Simulation summary

According to r2SCAN+rVV10, RuS2(100)/ZnGa2O4(100) has a minimum distance across the interface d_min of 2.06 Å and an interface dipole Δ of -1.06 eV.

According to r2SCAN+rVV10, Cu(100)/Ge(100) has a minimum distance across the interface d_min of 2.36 Å and an interface dipole Δ of 0.08 eV.

According to r2SCAN+rVV10, ScAl3(100)/perovskite CaSnO3(010) has a minimum distance across the interface d_min of 1.81 Å and an interface dipole Δ of 0.298 eV.

At the r2SCAN+rVV10 level, Ta(100)/BaGeF6(10-10) shows a minimum distance across the interface d_min of 1.93 Å and an interface dipole Δ of 0.08 eV.

At the r2SCAN+rVV10 level, Pm-3m CoGa(110) on R-3m KPrS2(10-14) shows a minimum distance across the interface d_min of 2.33 Å and an interface dipole Δ of 2.04 eV.

According to r2SCAN+rVV10, SiO2(101) [I-42d]/BiNbO4(010) has a minimum distance across the interface d_min of 1.60 Å.

At the r2SCAN+rVV10 level, Ta2C(0001)/RuGa2(001) shows a minimum distance across the interface d_min of 2.57 Å and an interface dipole Δ of 0.69 eV.

According to r2SCAN+rVV10, cubic TaN(100)/HfPdSn(100) has a minimum distance across the interface d_min of 2.06 Å and an interface dipole Δ of -1.02 eV.

At the r2SCAN+rVV10 level, CaNb2O4(100)/tetragonal BaTiO3(100) shows a minimum distance across the interface d_min of 2.13 Å.

At the r2SCAN+rVV10 level, Ir(110)/GaP(110) shows a minimum distance across the interface d_min of 2.20 Å and an interface dipole Δ of 0.42 eV.

At the r2SCAN+rVV10 level, PdCoO2(01-12)/KBr(100) shows a minimum distance across the interface d_min of 2.54 Å and an interface dipole Δ of 1.34 eV.

At the r2SCAN+rVV10 level, TaB2(10-12)/GaSe(0001) [P63/mmc] shows a minimum distance across the interface d_min of 2.58 Å and an interface dipole Δ of -0.48 eV.

According to r2SCAN+rVV10, AuZn(100)/GeAsSe(001) has a minimum distance across the interface d_min of 2.44 Å and an interface dipole Δ of -0.25 eV.

According to r2SCAN+rVV10, ZrS(001)/SrCN2(01-12) has a minimum distance across the interface d_min of 2.29 Å and an interface dipole Δ of 1.12 eV.

According to r2SCAN+rVV10, Cu3NbS4(110)/cubic GaN(110) has a minimum distance across the interface d_min of 1.88 Å.

At the r2SCAN+rVV10 level, NdSe(100)/Pb2O3(10-1) shows a minimum distance across the interface d_min of 2.13 Å and an interface dipole Δ of -1.77 eV.